Heusler Ru$_{2}$MnGe was studied in SCAN, where its formation energy per atom equals -0.39 eV/atom.

Within DFT (r2SCAN), Zr$_{2}$TiC$_{2}$ [C2/m, no. 12] is found to have a formation energy per atom of -0.83 eV/atom.

Within r2SCAN+rVV10, Ga$_{4}$Si$_{9}$P$_{10}$Te$_{3}$ [Pm$\bar{3}$, no. 200] is found to have a formation energy per atom of -0.19 eV/atom.

BaSr$_{3}$Er$_{2}$Nb$_{2}$O$_{12}$ [Cm, no. 8] was studied in r2SCAN+rVV10, where its formation energy per atom equals -3.48 eV/atom.

Within hybrid DFT (HSE06), InGa$_{3}$AsN$_{3}$ [Pm, no. 6] is found to have a formation energy per atom of -0.19 eV/atom.

Within r2SCAN+rVV10, Li$_{4}$PrEr$_{3}$Te$_{8}$ [R$\bar{3}$m, no. 166] is found to have a formation energy per atom of -1.51 eV/atom.

Within TM, HfTiZr6Pd4 [I4mm] is found to have a formation energy per atom of -0.45 eV/atom.

Within DFT (r2SCAN), CaLaIn4 [F-43m] is found to have a formation energy per atom of -0.53 eV/atom.

Ba$_{6}$BiP$_{2}$Br$_{3}$ [C2/m, no. 12] was studied in r2SCAN+rVV10, where its formation energy per atom equals -1.79 eV/atom.

SrLaNaSTe$_{2}$ [Cmcm, no. 63] was studied in DFT (PBEsol), where its formation energy per atom equals -1.51 eV/atom.

SrMg2Ag2Ga2 [R-3m] was studied in DFT (r2SCAN), where its formation energy per atom equals -0.28 eV/atom.

Within DFT (PBEsol), Lu$_{3}$InC$_{6}$N$_{12}$ [R3, no. 146] is found to have a formation energy per atom of -0.60 eV/atom.

ScMg$_{3}$Zn$_{8}$ [P3m1, no. 156] was studied in DFT (r2SCAN), where its formation energy per atom equals -0.23 eV/atom.

LaAg$_{2}$Sn$_{2}$ [P2$_{1}$/m, no. 11] was studied in DFT (r2SCAN), where its formation energy per atom equals -0.45 eV/atom.

GeAs$_{2}$S$_{5}$ [P2/c, no. 13] was studied in r2SCAN+rVV10, where its formation energy per atom equals -0.22 eV/atom.

Within DFT (r2SCAN), Pt$_{2}$AgS$_{4}$ [P2/m, no. 10] is found to have a formation energy per atom of -0.41 eV/atom.